* tungsten oxide WO3 (Im-3), electrons as charge carriers: HSE06 + SOC highest power factor over relaxation time (300 K) 22 ×10¹⁰ W/(m K² s), highest power factor over relaxation time (600 K) 59 ×10¹⁰ W/(m K² s), highest power factor over relaxation time (900 K) 96 ×10¹⁰ W/(m K² s)
* BaZn(CO3)2 (R-3), electrons as charge carriers: HSE06 + SOC highest power factor over relaxation time (300 K) 4.0 ×10¹⁰ W/(m K² s), highest power factor over relaxation time (600 K) 11 ×10¹⁰ W/(m K² s), highest power factor over relaxation time (900 K) 20 ×10¹⁰ W/(m K² s)
* ZnGaAlTe4 (I-4), holes: HSE06 + SOC highest power factor over relaxation time (300 K) 6.5 ×10¹⁰ W/(m K² s), highest power factor over relaxation time (600 K) 19 ×10¹⁰ W/(m K² s), highest power factor over relaxation time (900 K) 36 ×10¹⁰ W/(m K² s)
* ordered CdTe0.25Se0.75 (P-43m), holes in the valence band: r2SCAN + SOC (remark: The undoped crystal's own electrons and holes change the coefficient by 10 μV/K or more up to 10¹⁸ per cm³ at 900 K, and the second set's often at heavier doping and lower temperature too. Those values hang on the gap, and on giving electrons and holes the same relaxation time. r2SCAN usually makes a gap too narrow. HSE06 gives these bands a gap of 1.21 eV) highest power factor over relaxation time (300 K) 6.3 ×10¹⁰ W/(m K² s), highest power factor over relaxation time (600 K) 20 ×10¹⁰ W/(m K² s), highest power factor over relaxation time (900 K) 40 ×10¹⁰ W/(m K² s)